First-principles data

| Formula | Symmetry | System | Method | Remark | Result |
|---|---|---|---|---|---|
| beta-V2O5 | - | substitutional C impurity at the O site, defect on 2e at 0.68, 0.25, 0.0, at the chemical potentials of the phases the host would decompose to | r2SCAN+rVV10 with HSE06 band edges | - | formation energy E_f of the defect with charge +4 for a Fermi level at the top of the valence band -3.12 eV; formation energy E_f of the defect with charge +3 for a Fermi level at the top of the valence band -2.25 eV |
| rhombohedral TlNdS2 | R-3m, no. 166 | substitutional F impurity at the S site, at the chemical potential limit most favorable to the defect | r2SCAN+rVV10 with HSE06 band edges | - | formation energy E_f of the defect with charge +1 for a Fermi level at the top of the valence band 0.24 eV; formation energy E_f of the defect with charge 0 for a Fermi level at the top of the valence band 2.14 eV |
| BaIn2Se4 | Fddd | Se on In's site, site 32h at 0.09 0.3 0.25, in the growth that favours it most | r2SCAN+rVV10 with HSE06 band edges | further charges may be stable | formation energy E_f of the defect with charge -3 for a Fermi level at the top of the valence band 7.22 eV |
| MoSeS | P-3m1 | Tm on Mo's site, in the growth that favours it most | r2SCAN+rVV10 with HSE06 band edges | further charges may be stable | formation energy E_f of the defect with charge +1 for a Fermi level at the top of the valence band 4.04 eV; formation energy E_f of the defect with charge 0 for a Fermi level at the top of the valence band 3.54 eV; formation energy E_f of the defect with charge -1 for a Fermi level at the top of the valence band 3.79 eV |
| trigonal In2TeO6 | P321, no. 150 | substitutional N impurity at the O site, 6g site at (0.09, 0.21, 0.22), under growth conditions most favorable to the defect | r2SCAN with HSE06 band edges | - | formation energy E_f of the defect with charge +2 for a Fermi level at the top of the valence band 1.51 eV; formation energy E_f of the defect with charge 0 for a Fermi level at the top of the valence band 3.93 eV; formation energy E_f of the defect with charge -1 for a Fermi level at the top of the valence band 6.46 eV |
| orthorhombic CuScHfS4 | Imma, no. 74 | substitutional vanadium impurity at the Hf site, at the chemical potential limit most favorable to the defect | r2SCAN with HSE06 band edges | - | formation energy E_f of the defect with charge -1 for a Fermi level at the top of the valence band 1.13 eV; formation energy E_f of the defect with charge -2 for a Fermi level at the top of the valence band 2.22 eV |
| monoclinic Ag2Ga2Te3Se | C2, no. 5 | Ag-site vacancy, at the chemical potential limit most favorable to the defect | r2SCAN+rVV10 with HSE06 band edges | - | formation energy E_f of the defect with charge 0 for a Fermi level at the top of the valence band 0.62 eV; formation energy E_f of the defect with charge -1 for a Fermi level at the top of the valence band 0.65 eV |
| tetragonal ordered Hg0.75Cd0.25S | I-42m, no. 121 | H interstitial defect, at the chemical potential limit most favorable to the defect | r2SCAN+rVV10 with HSE06 band edges | - | formation energy E_f of the defect with charge +1 for a Fermi level at the top of the valence band 0.11 eV; formation energy E_f of the defect with charge 0 for a Fermi level at the top of the valence band 0.93 eV |
| Er3CuSnS7 | P63 | Sn vacancy, in the growth that favours it most | r2SCAN with HSE06 band edges | further charges may be stable | formation energy E_f of the defect with charge +2 for a Fermi level at the top of the valence band 1.31 eV; formation energy E_f of the defect with charge 0 for a Fermi level at the top of the valence band 2.88 eV; formation energy E_f of the defect with charge -2 for a Fermi level at the top of the valence band 5.39 eV; formation energy E_f of the defect with charge -3 for a Fermi level at the top of the valence band 6.99 eV; formation energy E_f of the defect with charge -4 for a Fermi level at the top of the valence band 8.92 eV |
| sanmartinite (ZnWO4) | - | substitutional F impurity at the O site, 4g site at (0.28, 0.39, 0.06), under growth conditions most favorable to the defect | r2SCAN with HSE06 band edges | further charges may be stable | formation energy E_f of the defect with charge +1 for a Fermi level at the top of the valence band -2.95 eV |
| rhombohedral InSiTe | R-3m, no. 166 | substitutional N impurity at the Te site, at the chemical potential limit most favorable to the defect | r2SCAN+rVV10 with HSE06 band edges | - | formation energy E_f of the defect with charge 0 for a Fermi level at the top of the valence band 3.45 eV; formation energy E_f of the defect with charge -1 for a Fermi level at the top of the valence band 3.48 eV |
| rhombohedral MgAl2S4 | R-3m, no. 166 | substitutional Be impurity at the Al site, at the chemical potential limit most favorable to the defect | r2SCAN+rVV10 with HSE06 band edges | further charges may be stable | formation energy E_f of the defect with charge +1 for a Fermi level at the top of the valence band 1.12 eV; formation energy E_f of the defect with charge 0 for a Fermi level at the top of the valence band 0.68 eV; formation energy E_f of the defect with charge -1 for a Fermi level at the top of the valence band 1.47 eV |
| tetragonal Ca4GeP4 | P42/nmc, no. 137 | Ge-on-P antisite, at the chemical potential limit most favorable to the defect | r2SCAN with HSE06 band edges | further charges may be stable | formation energy E_f of the defect with charge +3 for a Fermi level at the top of the valence band 0.17 eV; formation energy E_f of the defect with charge +2 for a Fermi level at the top of the valence band 0.95 eV; formation energy E_f of the defect with charge +1 for a Fermi level at the top of the valence band 0.70 eV; formation energy E_f of the defect with charge 0 for a Fermi level at the top of the valence band 1.00 eV; formation energy E_f of the defect with charge -1 for a Fermi level at the top of the valence band 2.01 eV |
| alpha-quartz-type GaAsO4 | P3121, no. 152 | As-on-Ga antisite, at the chemical potential limit most favorable to the defect | r2SCAN with HSE06 band edges | further charges may be stable | formation energy E_f of the defect with charge +2 for a Fermi level at the top of the valence band -4.36 eV; formation energy E_f of the defect with charge +1 for a Fermi level at the top of the valence band -1.37 eV; formation energy E_f of the defect with charge 0 for a Fermi level at the top of the valence band 0.93 eV |
| tetragonal AgMg2InSe4 | I-42m, no. 121 | substitutional Sm impurity at the Ag site, at the chemical potential limit most favorable to the defect | r2SCAN+rVV10 with HSE06 band edges | further charges may be stable | formation energy E_f of the defect with charge +2 for a Fermi level at the top of the valence band -0.24 eV; formation energy E_f of the defect with charge 0 for a Fermi level at the top of the valence band 3.37 eV |
| triclinic Li4WO5 | P-1, no. 2 | substitutional F impurity at the O site, 2i, frac. coords. 0.28 0.01 0.25, growth conditions minimizing the defect's E_form | r2SCAN with HSE06 band edges | further charges may be stable | formation energy E_f of the defect with charge +1 for a Fermi level at the top of the valence band -3.18 eV; formation energy E_f of the defect with charge 0 for a Fermi level at the top of the valence band 0.74 eV; formation energy E_f of the defect with charge -1 for a Fermi level at the top of the valence band 5.33 eV |
| rhombohedral B6As | R-3m, no. 166 | substitutional Sn impurity at the As site, at the chemical potential limit most favorable to the defect | r2SCAN with HSE06 band edges | further charges may be stable | formation energy E_f of the defect with charge 0 for a Fermi level at the top of the valence band 2.29 eV; formation energy E_f of the defect with charge -1 for a Fermi level at the top of the valence band 3.56 eV |
| tetragonal Zn3BeTe4 | I-42m, no. 121 | Te-site vacancy, at the chemical potential limit most favorable to the defect | r2SCAN+rVV10 with HSE06 band edges | further charges may be stable | formation energy E_f of the defect with charge +2 for a Fermi level at the top of the valence band 0.99 eV; formation energy E_f of the defect with charge +1 for a Fermi level at the top of the valence band 2.17 eV; formation energy E_f of the defect with charge 0 for a Fermi level at the top of the valence band 2.53 eV; formation energy E_f of the defect with charge -1 for a Fermi level at the top of the valence band 4.21 eV; formation energy E_f of the defect with charge -2 for a Fermi level at the top of the valence band 5.80 eV |
| hexagonal BaZn(BO3)F | P-6, no. 174 | substitutional N impurity at the O site, at the chemical potential limit most favorable to the defect | r2SCAN with HSE06 band edges | - | formation energy E_f of the defect with charge +1 for a Fermi level at the top of the valence band 1.96 eV; formation energy E_f of the defect with charge 0 for a Fermi level at the top of the valence band 2.63 eV; formation energy E_f of the defect with charge -1 for a Fermi level at the top of the valence band 5.40 eV |
| tetragonal SrBiS2F | P4/nmm, no. 129 | Sr-site vacancy, at the chemical potential limit most favorable to the defect | r2SCAN+rVV10 with HSE06 band edges | further charges may be stable; By its imaginary polar vibration the perfect crystal would distort at 0 K, and these numbers are for the undistorted form | formation energy E_f of the defect with charge +4 for a Fermi level at the top of the valence band 0.69 eV; formation energy E_f of the defect with charge +2 for a Fermi level at the top of the valence band 2.26 eV; formation energy E_f of the defect with charge +1 for a Fermi level at the top of the valence band 3.25 eV; formation energy E_f of the defect with charge 0 for a Fermi level at the top of the valence band 3.56 eV; formation energy E_f of the defect with charge -2 for a Fermi level at the top of the valence band 4.40 eV |
| monoclinic Ba2GeO4 | P21/c, no. 14 | O-site vacancy, 4e position (0.15, 0.18, 0.14), grown under conditions most conducive to this defect | r2SCAN with HSE06 band edges | further charges may be stable | formation energy E_f of the defect with charge +2 for a Fermi level at the top of the valence band -4.97 eV; formation energy E_f of the defect with charge +1 for a Fermi level at the top of the valence band -2.08 eV; formation energy E_f of the defect with charge 0 for a Fermi level at the top of the valence band 0.40 eV |
| stibioclaudetite (SbAsO3) | P21/c, no. 14 | Sb self-interstitial, at the chemical potential limit most favorable to the defect | r2SCAN+rVV10 with HSE06 band edges | - | formation energy E_f of the defect with charge +2 for a Fermi level at the top of the valence band 0.10 eV; formation energy E_f of the defect with charge -2 for a Fermi level at the top of the valence band 11.26 eV |
| Cu2Al2Se3S | C2 | Al on Cu's site, in the growth that favours it most | r2SCAN with HSE06 band edges | - | formation energy E_f of the defect with charge +2 for a Fermi level at the top of the valence band -0.67 eV; formation energy E_f of the defect with charge 0 for a Fermi level at the top of the valence band 2.63 eV; formation energy E_f of the defect with charge -1 for a Fermi level at the top of the valence band 5.46 eV; formation energy E_f of the defect with charge -2 for a Fermi level at the top of the valence band 8.07 eV |
| orthorhombic ordered Mg0.5Zn0.5O | Pmc21, no. 26 | Mg self-interstitial, at the chemical potential limit most favorable to the defect | r2SCAN with HSE06 band edges | further charges may be stable | formation energy E_f of the defect with charge +2 for a Fermi level at the top of the valence band -2.43 eV |
| orthorhombic LiNb6Cl19 | Pmma, no. 51 | Cl-site vacancy, 2f position, fractional coordinates 0.25, 0.5, 0.58, optimal growth conditions for forming this defect | r2SCAN+rVV10 with HSE06 band edges | further charges may be stable | formation energy E_f of the defect with charge +1 for a Fermi level at the top of the valence band 1.12 eV; formation energy E_f of the defect with charge 0 for a Fermi level at the top of the valence band 2.07 eV |
| 3R-MoS2 | - | substitutional Re impurity at the Mo site, at the chemical potential limit most favorable to the defect | r2SCAN+rVV10 with HSE06 band edges | - | formation energy E_f of the defect with charge +1 for a Fermi level at the top of the valence band 0.01 eV; formation energy E_f of the defect with charge 0 for a Fermi level at the top of the valence band 1.20 eV |
| rhombohedral ordered Mg0.5Hg0.5O | R-3m, no. 166 | substitutional F impurity at the O site, atomic chemical potentials pinned by the products of host decomposition | r2SCAN with HSE06 band edges | - | formation energy E_f of the defect with charge +1 for a Fermi level at the top of the valence band -0.57 eV; formation energy E_f of the defect with charge 0 for a Fermi level at the top of the valence band 1.45 eV; formation energy E_f of the defect with charge -1 for a Fermi level at the top of the valence band 4.27 eV |
| rock-salt SrTe | Fm-3m, no. 225 | Sr self-interstitial, at the chemical potential limit most favorable to the defect | r2SCAN+rVV10 with HSE06 band edges | further charges may be stable | formation energy E_f of the defect with charge +2 for a Fermi level at the top of the valence band -0.67 eV; formation energy E_f of the defect with charge +1 for a Fermi level at the top of the valence band 1.60 eV; formation energy E_f of the defect with charge 0 for a Fermi level at the top of the valence band 4.00 eV |
| Mg2C3 | C2/m | Si on C's site, site 2a at 0 0 0, in the growth that favours it most | r2SCAN with HSE06 band edges | - | formation energy E_f of the defect with charge 0 for a Fermi level at the top of the valence band 2.88 eV; formation energy E_f of the defect with charge -1 for a Fermi level at the top of the valence band 4.58 eV; formation energy E_f of the defect with charge -2 for a Fermi level at the top of the valence band 6.69 eV |
| triclinic WSb2O6 | P-1, no. 2 | substitutional Te impurity at the Sb site, 2i, frac. coords. 0.13 0.57 0.67, growth conditions minimizing the defect's E_form | r2SCAN with HSE06 band edges | - | formation energy E_f of the defect with charge +1 for a Fermi level at the top of the valence band -1.48 eV; formation energy E_f of the defect with charge 0 for a Fermi level at the top of the valence band 0.95 eV; formation energy E_f of the defect with charge -1 for a Fermi level at the top of the valence band 4.08 eV |
| monoclinic Ga7BN8 | Cm, no. 8 | Ga-site vacancy, 4b lattice site, (x, y, z) = (0.34, 0.24, 0.17), growth limit where this defect forms most easily | r2SCAN with HSE06 band edges | further charges may be stable | formation energy E_f of the defect with charge +3 for a Fermi level at the top of the valence band 3.86 eV; formation energy E_f of the defect with charge +2 for a Fermi level at the top of the valence band 3.54 eV; formation energy E_f of the defect with charge +1 for a Fermi level at the top of the valence band 4.36 eV; formation energy E_f of the defect with charge 0 for a Fermi level at the top of the valence band 5.92 eV; formation energy E_f of the defect with charge -1 for a Fermi level at the top of the valence band 7.87 eV; formation energy E_f of the defect with charge -2 for a Fermi level at the top of the valence band 9.65 eV |
| wurtzite GaN | - | substitutional Ru impurity at the Ga site, at the chemical potential limit most favorable to the defect | r2SCAN with HSE06 band edges | further charges may be stable | formation energy E_f of the defect with charge +3 for a Fermi level at the top of the valence band 1.92 eV; formation energy E_f of the defect with charge +2 for a Fermi level at the top of the valence band 2.05 eV; formation energy E_f of the defect with charge +1 for a Fermi level at the top of the valence band 2.75 eV; formation energy E_f of the defect with charge 0 for a Fermi level at the top of the valence band 5.09 eV; formation energy E_f of the defect with charge -1 for a Fermi level at the top of the valence band 8.74 eV |